Calculated properties

Compound & Space group & Method & Remark & Result \\
\hline
MnS & I4/mmm & PBEsol & other calculations of this phase find no net moment & total spin moment 4.15 μB per formula unit \\
RaB2S4 & C2/c & r2SCAN+rVV10 & - & magnetic moment 0.00 μB/formula unit \\
La2Y3Sn2 & C2/m & r2SCAN & - & total magnetic moment 0.00 μB per formula unit \\
VPtGa & P-62m & optB86b-vdW+SOC & another spin order may be lower & magnetic moment 0.60 μB/formula unit \\
Zr2SnGeSbTe & P4mm & r2SCAN & - & magnetic moment per formula unit 0.00 μB \\
PrFe4Si2 & Cmmm & PBE & 4f moments left out & magnetic moment 0.00 μB per formula unit \\
Na3Li(C2O4)2 & P-1 & r2SCAN+rVV10 & - & total magnetic moment per formula unit 0.00 μB \\
NiZn2 & Pnma & r2SCAN & - & total magnetic moment 0.00 μB/formula unit \\
TaHf4VC3 & P3m1 & HSE06 & another spin order may be lower & total magnetic moment 1.42 μB/formula unit \\
Sr16ThHf15O48 & P-1 & r2SCAN0 & - & net magnetic moment per formula unit 0.00 μB \\
1T'-tantalum ditelluride & - & optB86b-vdW & - & magnetic moment 0.00 μB per formula unit \\
EuGa2 & Imma & r2SCAN & - & total spin moment 7.09 μB per formula unit \\
Y3FeC4 & Immm & r2SCAN & - & net moment 0.00 μB/formula unit \\
ZrIr2SnSb2 & P-4m2 & r2SCAN+rVV10 & - & net moment 0.00 μB/formula unit \\
BeSnAsP & Cc & r2SCAN & - & magnetic moment 0.00 μB per formula unit \\
VNiPt6 & Pm & r2SCAN & the magnetic order is undecided & total spin moment 1.27 μB per formula unit \\
TiMn2 & P63/mmc & PBE & - & magnetic moment 0.00 μB/formula unit \\
MnCoRh2Al4 & I4mm & r2SCAN & doubtful; another spin order may be lower & total magnetic moment 2.24 μB per formula unit \\
CuMoFe2Pt4 & P4/mmm & PBEsol & another spin order may be lower & net moment per formula unit 6.72 μB \\
CoPdPt2N & P4/mmm & PBEsol & another spin order may be lower & net moment per formula unit 1.74 μB \\
ZnAlF6 & R-3 & r2SCAN & - & net magnetic moment 1.00 μB per formula unit \\
NiPd12Cu3 & P4/mmm & r2SCAN & - & magnetic moment 3.16 μB per formula unit \\
AcCuO3 & Pm-3m & r2SCAN+U & - & net magnetic moment 0.00 μB/formula unit \\
NbFe2 & Fd-3m & WC & - & magnetic moment 1.58 μB per formula unit \\